{"compound": "Co2LiP3O10", "space_group": "P21/m", "method": "r²SCAN+U", "swelling with the Li, against the emptied crystal [%]": 1.6, "mean voltage for removing all the Li [V]": 4.91, "mean binding energy of the Li [eV per atom]": 4.91, "energy above rivals with all the Li removed [meV per atom]": 27, "energy above rivals once emptied of Li [meV per atom]": 27}